Calculations on CrGePO (P4/nmm) with r2SCAN yield an average Cr Bader charge of 1.45 e, an average Ge Bader charge of 0.52 e, an average P Bader charge of -0.62 e and an average O Bader charge of -1.35 e.
Calculations on WSc$_3$O$_7$ (C222$_1$) with r2SCAN+U yield a computed band gap E$_g$ of 1.74 eV.
Calculations on V$_3$Rb$_3$O$_8$ (P$\bar{3}$m1) with HSE06 yield a magnitude of the largest V magnetic moment within atomic spheres of 1.53 Bohr magnetons.
Calculations on VAgCs$_2$S$_4$ (Fddd) with r2SCAN and r2SCAN+rVV10 yield a high-frequency dielectric constant of 4.14, an ionic dielectric constant ε$_{ion}$ of 2.53, an index of refraction (n) of 2.03, a birefringence magnitude of 0.333, a reflectivity below the band gap of 0.116 and an electronic polarizability of 29.6 Å³ per formula unit.
With r2SCAN, we obtain for Zn$_2$Pd$_6$B (Fm$\bar{3}$m) a G of 50.6 GPa, a Young's modulus E of 138 GPa, a Poisson coefficient of 0.36, a crystal density of 10.3 g/cm³, a bulk modulus of 169 GPa and a universal anisotropy index A^U of 0.38.
With r2SCAN0+SOC, we obtain for ZnCsP (P$\bar{6}$m2) (under uniaxial strain of -1.6% in the [1$\bar{1}$00] direction) a mean atomic volume of 27.9 A^3/atom.
Calculations on an As vacancy in WZ gallium(III) arsenide with r2SCAN with HSE06 band edges (remark: further charges may be stable) yield an emission linewidth at 300 K for electron capture by the -2 charge state of 0.32 eV.
Calculations on Ni$_4$Co$_5$ (I4/mmm) with r2SCAN + SOC yield a magnetic anisotropy energy density of 0.33 MJ/m³, a magnetocrystalline anisotropy energy of 0.022 meV per magnetic atom, a magnetic anisotropy field H$_K$ of 0.58 T, a κ (magnetic hardness) of 0.45, a theoretical limit of the magnetic energy product (BH)_max of 395 kJ/m³ and a total spin magnetisation (μ₀M_spin) of 1.44 T.
With r2SCAN+rVV10, we obtain for ZnGa4P4S (R3m) (temperature: 300) a phonon thermal conductivity along the c axis at 300 K from r2SCAN Boltzmann transport calculations of 34.81 W/m·K.
With r2SCAN, we obtain for Cr2Rh3Pt3 (Pmmm) an elastic modulus c$_{11}$ of 363 GPa, an elastic modulus c$_{12}$ of 166 GPa, an elastic modulus c$_{13}$ of 171 GPa, an elastic modulus c$_{22}$ of 361 GPa, an elastic modulus c$_{23}$ of 169 GPa and an elastic modulus c$_{33}$ of 357 GPa.
Calculations on TiGeO$_4$ (Cmmm) with r2SCAN (remark: without LO-TO splitting) yield a highest-frequency Γ mode without LO–TO splitting of 826 cm⁻¹.
With r2SCAN, we obtain for AuZrGe$_2$ (I4/mmm) an Au–Au nearest-neighbor distance of 2.77 Å, a Ge–Ge nearest-neighbor distance of 2.77 Å, a d$_{NN}$(Au–Ge) of 2.78 Å and a d$_{NN}$(Zr–Ge) of 2.83 Å.